{"formula": "ZrTi3C2", "sg": "P-3m1", "xc": "revTPSS", "density ρ [g/cm3]": 5.08, "N(EF) [per eV per atom]": 0.67}
{"formula": "Zr55Mo21Hf12Ir12 glass (at.%)", "xc": "r2SCAN", "remark": "a learned potential made the glass", "density ρ [g/cm3]": 9.353, "⟨CN⟩": 12.5, "mean bond distance [Å]": 3.083, "formation energy per atom (E_form) [eV per atom]": -0.133}
{"formula": "amorphous SiO2–SrO (62 mol% SiO2, 38 mol% SrO)", "xc": "r2SCAN+rVV10", "remark": "a learned potential made the glass", "density ρ [g/cm3]": 3.349, "Young's modulus (Y) [GPa]": 68.2, "cation coordination number (mean)": 5.10, "mean bond distance [Å]": 2.130, "formation energy per atom (E_form) [eV per atom]": -3.15}
{"formula": "defect chalcopyrite MnGa2S4", "xc": "r2SCAN", "density ρ [g/cm3]": 3.50, "signed distance to the hull of all other phases (positive above) [meV atom⁻¹]": -17, "cohesion energy [eV per atom]": 3.88, "measured": "MnGa2S4 (α, C2/c): density 3.6 g/cm³ (X-ray density)"}